Simulation summary

CuSbTe (P1) was studied in DFT (r2SCAN), where its unit cell volume equals 163.7 Å³ and its number of atoms in the cell equals 6.
Within rVV10, Ca₂Ge₄As₃P (No. 6) is found to have a unit cell volume of 234.2 Å³ and a number of formula units Z of 1.
Within BEEF-vdW, magnesium tetraboride (No. 62) is found to have a unit cell volume (Z = 4) of 179.4 Å³.
Within DFT (r2SCAN), Au7Sn2C (P-1) is found to have a unit cell volume (80 atoms) of 1511 Å³.
gallium niobate (No. 12) was studied in DFT (r2SCAN), where its unit cell volume (Z = 4) equals 298.6 Å³.
InSnSb (No. 186) was studied in PET-MAD-S 1.6 (machine-learned potential), where its unit cell volume (6 atoms) equals 182.3 Å³.
Pd₃AuZn₄ (No. 123) was studied in DFT (r2SCAN), where its unit cell volume equals 115.0 Å³ and its number of formula units Z equals 1.
Within PBEsol+D3(BJ), zinc blende ZnO is found to have a unit cell volume (8 atoms) of 92.62 Å³ and a volume per atom of 11.58 Å³.
gold(I) iodide (No. 138) was studied in LAK (remark: it relaxed far from the starting structure), where its unit cell volume (8 atoms) equals 308.3 Å³.
AgHg₂BS₄ (No. 82) was studied in PET-OMat-S (machine-learned potential), where its unit cell volume equals 341.8 Å³ and its number of formula units Z equals 2.
LaLuV₂O₈ (No. 119) was studied in PET-OMAD-S (machine-learned potential), where its unit cell volume equals 341.0 Å³ and its number of formula units Z equals 2.
Ta₂AuMg (No. 123) was studied in OFR2, where its unit cell volume equals 70.86 Å³ and its number of atoms in the cell equals 4.
Within SevenNet-l3i5 (machine-learned potential), GaAlAsSb (No. 156) is found to have a unit cell volume of 108.5 Å³ and a number of atoms in the cell of 4.
ZnInGaHfN4 (Pm) was studied in hybrid DFT (HSE06), where its unit cell volume equals 108.0 Å³, its number of atoms in the cell equals 8 and its volume per atom equals 13.50 Å³.
MnAl2 (P6/mmm) was studied in DFT-PBEsol (remark: not the ground state), where its unit cell volume equals 40.11 Å³ and its number of formula units Z equals 1.
zircon-type ScVO4 (I41/amd) was studied in DFT-PBEsol, where its unit cell volume (24 atoms) equals 278.4 Å³.
Ba₂SrV₃O₉ (No. 164) was studied in MACE-MPA-0 (machine-learned potential), where its unit cell volume (15 atoms) equals 189.2 Å³ and its volume per atom equals 12.62 Å³.
Within hybrid DFT (HSE06), RbLi₅O₆ (No. 44) is found to have a unit cell volume of 275.1 Å³ and a number of atoms in the cell of 24.
Zn₂Si₂BiAs₃ (No. 5) was studied in hybrid DFT (HSE06), where its unit cell volume (Z = 2) equals 377.8 Å³ and its volume per atom equals 23.61 Å³.
zinc blende gallium antimonide (No. 216) was studied in DFT-PBE, where its unit cell volume (8 atoms) equals 240.0 Å³ and its volume per atom equals 30.00 Å³.
Ge2In2STe4 (P-3m1) was studied in rev-vdW-DF2, where its unit cell volume (9 atoms) equals 251.6 Å³.
Within rVV10, hafnium silicon telluride (No. 129) is found to have a unit cell volume (Z = 2) of 138.3 Å³.
Au₂SrSnCl₆ (No. 148) was studied in DFT-PBEsol, where its unit cell volume (hexagonal axes) equals 851.8 Å³ and its number of atoms in the cell equals 30.
Ba₂TiPoO₆ (No. 146) was studied in hybrid DFT (HSE06), where its unit cell volume (hexagonal axes) equals 447.6 Å³, its number of atoms in the cell equals 30 and its volume per atom equals 14.92 Å³.
Within DFT (r2SCAN), PtInSi2 (P-1) is found to have a unit cell volume of 1496 Å³, a number of formula units Z of 20 and a volume per atom of 18.70 Å³.
C₈H₇Cl₂N₃S (No. 2) was studied in r2SCAN+rVV10, where its unit cell volume (42 atoms) equals 499.4 Å³.
Within HSEsol, Ag₈In₈AsTe₇Se₈ (No. 5) is found to have a unit cell volume of 1882 Å³, a number of formula units Z of 2 and a volume per atom of 29.41 Å³.
K₄Ta₃NbS₁₂ (No. 160) was studied in PET-MAD-S 1.6 (machine-learned potential), where its unit cell volume (hexagonal axes, 60 atoms) equals 1395 Å³ and its volume per atom equals 23.25 Å³.
Au₃Ga₂B (No. 25) was studied in hybrid DFT (HSE06), where its unit cell volume (Z = 1) equals 97.51 Å³.
Within DFT-PBEsol, PbHgS₂ (No. 123) is found to have a unit cell volume of 91.57 Å³ and a number of atoms in the cell of 4.
Within hybrid DFT (HSE06), CaCu₄In (No. 216) is found to have a unit cell volume (24 atoms) of 386.3 Å³.
Within PET-OMat-S+D3(BJ) (machine-learned potential), MgCaCl₂Br₂ (No. 8) is found to have a unit cell volume of 324.7 Å³ and a number of formula units Z of 2.